First-principles data

1. SrCuP (P6₃/mmc, #194): HSE06 + spin-orbit coupling undoped Seebeck coefficient with scattering by density of states (300 K) 556 μV/K, undoped Seebeck coefficient with scattering by density of states (600 K) 312 μV/K, undoped Seebeck coefficient with scattering by density of states (900 K) 228 μV/K
2. Th6Mn23-type Zr6Fe23 (Fm-3m), (110) surface, ending in half a plane of Fe over 2 Zr and, on the other side, ending in half a plane of Fe over Zr2Fe11: r2SCAN meta-GGA mean surface energy 2.40 J/m², mean tensile surface stress averaged over directions 1.7 N/m
3. ZrRuGe (Ima2, #46): r2SCAN meta-GGA states at the Fermi level 0.34 per eV per atom
4. BaLa2Se2F4 (I4/mmm): r2SCAN meta-GGA volume 20.2 Å³/atom
5. Ag₂GeO₃ (P2₁2₁2₁, #19): G0W0 with spin-orbit coupling computed band gap 1.58 eV; vs measured: Ag2GeO3 (phase not stated): band gap 1.8 eV
6. PdAu₁₅ (P6̄m2, #187): r2SCAN meta-GGA nearest neighbours (Au–Au) 2.85 Å, nearest neighbours (Pd–Au) 2.86 Å
7. monoclinic Zn₃Mo₂O₉ (001)/tetragonal CaMoO₄ (001): r2SCAN+rVV10 work of separation 1.06 J/m², shortest distance across 2.11 Å, interface dipole -0.0910 eV
8. Sr2OI2 (Ibam): r2SCAN + spin-orbit coupling valence spin splitting 0.00 meV, valence spin splitting coefficient α 0.00 eV Å, conduction spin splitting 0.00 meV, conduction spin splitting coefficient α 0.00 eV Å
9. La₀.₈Si₀.₂O₀.₉₇N₀.₄₂ on Si: r2SCAN meta-GGA (remark: a learned potential made the glass; this method failed its lab check) insulator density 5.677 g/cm³, insulator's optical permittivity 4.624
10. VNiAl (Cmcm, #63): r2SCAN meta-GGA field gradient Vzz (V) -2.97 ×10²¹ V/m², field gradient's asymmetry (V) 0.37, quadrupole coupling size (V) 3.74 MHz, highest NQR line (V) 0.790 MHz, field gradient Vzz (Ni) 2.08 ×10²¹ V/m², field gradient's asymmetry (Ni) 0.53
11. C7H17Br2MnNO4 (P21): r2SCAN+rVV10 quadrupole coupling size (Mn) 8.45 MHz, highest NQR line (Mn) 2.52 MHz
12. Cu2GaFeO4 (P-6m2): r2SCAN+rVV10 net moment 0.62 μB/atom
13. monoclinic ZrO2 (P21/c), C on O's site next to interstitial F: r2SCAN meta-GGA (remark: C_O–F_i(-1) can rearrange into a lower defect; the host may rearrange around C_O–F_i(-1); C_O–F_i can rearrange into a lower defect; F_i can rearrange into a lower defect) binding energy (positive if they attract) (C_O(0) + F_i(-1) → C_O–F_i(-1)) 1.42 eV
14. orthorhombic GeS₂, electrons: r2SCAN + spin-orbit coupling Seebeck coefficient at 900 K (doping 1e+18 per cm³) -741 μV/K, Seebeck coefficient at 900 K (doping 1e+19 per cm³) -542 μV/K, Seebeck coefficient at 900 K (doping 1e+20 per cm³) -344 μV/K, Seebeck coefficient at 900 K (doping 1e+21 per cm³) -153 μV/K
15. La₂ZnCoO₆ (R3̄, #148): r2SCAN+U quadrupole coupling size (Zn) 2.17 MHz, highest NQR line (Zn) 0.652 MHz, field gradient Vzz (Co) 14.2 ×10²¹ V/m², field gradient's asymmetry (Co) 0.00, quadrupole coupling size (Co) 144 MHz, highest NQR line (Co) 30.9 MHz
16. NaScAsH (P6₃mc, #186), on the lattice of NaAlAsH: MACE-MPA-0 (machine-learned potential) shear modulus (Hill average) 12.45 GPa, Young's modulus (Hill average) 34.64 GPa, elastic constant C11 66.01 GPa, elastic constant C12 48.55 GPa, elastic constant C13 48.05 GPa, elastic constant C33 58.98 GPa
17. HfTi₂Pt₉ (P3̄m1, #164): r2SCAN meta-GGA volume 15.4 Å³/atom
18. MgZrMo3O12 (Pna21): r2SCAN meta-GGA mean Bader charge (Mg) 1.79 e, mean Bader charge (Zr) 2.78 e, mean Bader charge (Mo) 2.77 e, mean Bader charge (O) -1.07 e
19. AgMoTeO6 (P-31c): r2SCAN meta-GGA electrons per atom (filled shells, Te 5p) 1.2, band centre from the valence band top (filled shells, Te 5p) -7.37 eV, electrons per atom (filled shells, O 2p) 4.9, band centre from the valence band top (filled shells, O 2p) -4.60 eV
20. a-AsSbSe (atomic ratio As:Sb:Se = 7:9:84): r2SCAN+rVV10 (remark: a learned potential made the glass; its conductivities tend to be high) Cahill-Pohl minimum thermal conductivity at 300 K 0.23 W/(m K), Cahill-Pohl minimum thermal conductivity at high temperature 0.23 W/(m K), longitudinal speed of sound 1.98 km/s, transverse speed of sound 1.02 km/s
21. C3HClTe3 (P21/c), at 6 GPa: r2SCAN+D3(BJ) lattice constant a 3.850 Å, lattice constant b 10.97 Å, lattice constant c 13.93 Å, density 5.138 g/cm³, mean distance to the nearest neighbour 1.668 Å, shortest distance from H to its first shell of neighbours 1.080 Å
22. C8H16N2O6Zn (P21/c): r2SCAN+rVV10 hole mass (along b) 2.1 m_e, hole mass (along a) 2.9 m_e
23. fergusonite LuNbO₄ (C2/c, #15), +2% biaxial strain in the (001) plane, other dimensions held: HSE06+BSE (remark: doubtful) binding energy of the lowest direct exciton 0.842 eV, energy of the lowest bright exciton 4.793 eV, refractive index at 589 nm with excitons 2.215
24. V₂CP MAX phase (P6₃/mmc, #194): r2SCAN meta-GGA bulk modulus 238 GPa